First-principles data

PBE+D3 gives CuFeSe2 (space group P-42m) (remark: D3 may have made this false) an E_form of -0.24 eV/atom.
r²SCAN gives amorphous Si0.61Mg0.39O1.054N0.37 (remark: a learned potential made the glass) a total dielectric constant (electronic + ionic) of 7.422.
GGA-PBEsol predicts that ScRhNi2 intermetallic (space group P4/mmm) (at the lattice parameters of ScRhPt2) has a min. optical phonon freq. at Γ (imag. as negative) of 94.13 cm-1.
r2SCAN+rVV10 gives the barium gallium tin selenide Ba2GaSnSe5 (space group Cmc2_1) a centroid of the occupied Sn 5s PDOS (EF = 0) of -6.52 eV, a Sn 5p electron count per atom (filled states) of 1.9, a Se 4p electron count per atom (filled states) of 4.9 and a centroid of the occupied Se 4p PDOS (EF = 0) of -2.60 eV.
r²SCAN predicts that a neutral Zn vacancy (next to 3 S and 1 Se) in CdZn2S2Se (space group R3m) (24-atom cell) has a mean radial displacement of the defect's first coordination shell (positive outward) of -0.038 Å and a largest displacement of a host atom of 0.222 Å.
r²SCAN predicts that Ni4Hf3Sb2As2 (space group I-42m) (temperature: 600 K) has a Λ_median of heat-carrying phonons of 30 nm, a thermal-conductivity-weighted median phonon group velocity of 2.5 km s⁻¹ and a median heat-carrier lifetime of 9.7 ps.
r²SCAN gives the TaPt3–InGaAs2 (001) interface a γ_int of 1.07 J m⁻².
r²SCAN predicts that a neutral N vacancy defect in zirconium tantalum nitride ZrTaN3 (space group Ibca) has a ΔM_tot per vacancy of 0.00 Bohr magnetons.
HSE06 predicts that BaKSbO4 (space group I4mm) has a calculated smallest direct band-gap energy Eg,dir of 4.35 eV, a calculated band gap including spin-orbit coupling of 3.83 eV and a calculated direct band gap with SOC of 4.33 eV.
r²SCAN predicts that Ba2Sr2Ca15 intermetallic (space group R-3m) has a Ba magnetic moment of 0.07 Bohr magnetons and a Sr magnetic moment of 0.07 Bohr magnetons.
r2SCAN with HSE06 band edges gives N on O's site in Zn2Te3O8 (space group C2/c) (site 8f at 0.24 0.52 0.46) a 300 K emission peak width (FWHM) for capture of a CBM electron by the 0 charge state of 0.58 eV.
r²SCAN gives CrNi14Cu intermetallic (space group P4/mmm) a Cr magnetic moment of -2.62 Bohr magnetons.
MS0 predicts that the potassium thallium fluoride KTl3F4 (space group Pm) has an E_form of -1.91 eV/atom.
r2SCAN+U+rVV10 predicts that the potassium manganese chloride K3Mn2Cl9 (space group C2/c) has an E_form of -1.70 eV/atom.
r²SCAN gives PtAuZn intermetallic (space group Amm2) an ε2^inter(0.5 eV) of 26, an ε2^inter(0.75 eV) of 31, an ε2^inter(1 eV) of 36, an ε2^inter(1.25 eV) of 33, an ε2^inter(1.5 eV) of 25 and an ε2^inter(2 eV) of 17.
r2SCAN+rVV10 predicts that the barium tantalum arsenide Ba4TaAs4 (space group P4_2/nmc) has a net magnetization of 0.037 T and a spin polarization at the Fermi level of 66 %.